{"compound": "SnZnO2", "space_group": "P4mm", "method": "PBE+D3(BJ)", "unit cell volume [Å³]": 67.26, "number of atoms in the cell": 4}
{"compound": "tetragonal aluminum antimonide", "space_group": "P42/mnm", "method": "SCAN+rVV10", "cell volume [Å³]": 245.8, "number of atoms in the cell": 8}
{"compound": "AlAsO3", "space_group": "P6322", "method": "r2SCAN+rVV10", "conventional cell volume (Z = 4) [Å³]": 246.4}
{"compound": "C8H6N2O2S4", "space_group": "P-1", "method": "r2SCAN+D3(BJ)", "unit cell volume [Å³]": 268.5, "number of atoms in the cell": 22, "volume per atom [Å³]": 12.20}
{"compound": "monoclinic InAuSTe", "space_group": "Cc", "method": "sX-LDA", "cell volume [Å³]": 447.2, "number of atoms in the cell": 16}
{"compound": "orthorhombic NiPdCo2Ru4", "space_group": "Amm2", "method": "r2SCAN", "cell volume V [Å³]": 204.3, "number of atoms in the cell": 16}
{"compound": "cubic Zn4Au3Pd", "space_group": "Im-3m", "method": "r2SCAN", "volume of the unit cell (Z = 2) [Å³]": 242.9}
{"compound": "SrSn3", "space_group": "P63/mmc", "method": "r2SCAN", "cell volume V [Å³]": 237.9, "number of formula units Z": 2}
{"compound": "monoclinic Bi2SbO6", "space_group": "C2/c", "method": "HSE06", "cell volume V [Å³]": 979.9, "number of atoms in the cell": 72}
{"compound": "rhombohedral AlB8", "space_group": "R-3m", "method": "r2SCAN", "volume of the unit cell (hexagonal axes, Z = 3) [Å³]": 196.0}
{"compound": "defect chalcopyrite zinc thiogallate", "space_group": "I-4", "method": "r2SCANh", "conventional cell volume (Z = 2) [Å³]": 292.7}
{"compound": "tetragonal InBiOS2", "space_group": "P4/nmm", "method": "MACE-MPA-0+D3(BJ) (machine-learned potential)", "conventional cell volume [Å³]": 197.6, "number of formula units Z": 2}